Simulation summary

Within r2SCAN meta-GGA, Zr8Pd3In in P4/mmm is found to have a permittivity at 633 nm (ε1) of -3.0 and a permittivity at 633 nm (ε2) of 27.
GaZnMg2Ba in I4mm, no. 107 was studied in r2SCAN meta-GGA, where its permittivity at 633 nm (ε1) equals -7.2 and its permittivity at 633 nm (ε2) equals 20.
PaN (protactinium nitride) in Fm-3m, no. 225 was studied in r2SCAN meta-GGA, where its permittivity at 633 nm (ε1) equals -6.9 and its permittivity at 633 nm (ε2) equals 15.
Hg3Eu in P63/mmc, no. 194 was studied in r2SCAN meta-GGA, where its permittivity at 633 nm (ε1) equals -4.9 and its permittivity at 633 nm (ε2) equals 9.0.
Within r2SCAN meta-GGA, Pd4Y3P4 in Immm, no. 71 is found to have a permittivity at 633 nm (ε1) of 8.3 and a permittivity at 633 nm (ε2) of 13.
Within r2SCAN+rVV10, Y3AsTe2 in Immm, no. 71 is found to have a permittivity at 633 nm (ε1) of 2.4 and a permittivity at 633 nm (ε2) of 3.4.
Pt2Y3Si4 in C2/m, no. 12 was studied in r2SCAN meta-GGA, where its permittivity at 633 nm (ε1) equals -2.4 and its permittivity at 633 nm (ε2) equals 13.
Within r2SCAN meta-GGA, Ti6SiAs2 in P-62m, no. 189 is found to have a permittivity at 633 nm (ε1) of -8.9 and a permittivity at 633 nm (ε2) of 21.
PtPdLaSb2 in P4/nmm, no. 129 was studied in r2SCAN meta-GGA, where its permittivity at 633 nm (ε1) equals 5.2 and its permittivity at 633 nm (ε2) equals 18.
Within r2SCAN meta-GGA, Zn5Ba in Cmcm, no. 63 is found to have a permittivity at 633 nm (ε1) of -0.73 and a permittivity at 633 nm (ε2) of 25.
Within r2SCAN meta-GGA, IrNi3La2Ge4 in P4mm, no. 99 is found to have a permittivity at 633 nm (ε1) of -3.3 and a permittivity at 633 nm (ε2) of 14.
V6NiSb in Pm-3 was studied in r2SCAN meta-GGA, where its permittivity at 633 nm (ε1) equals -14 and its permittivity at 633 nm (ε2) equals 31.